Crystal, Symmetry, Method, Result
AsBi3Ga4, P-43m, OFR2, volume of the unit cell (8 atoms) 231.3 Å³
In2MgN4Sn, I-42m, PBEsol, unit cell volume (Z = 2) 235.5 Å³